rSCAN gives zinc-blende cobalt mononitride a unit cell volume of 74.90 Å³ and a number of formula units Z of 4.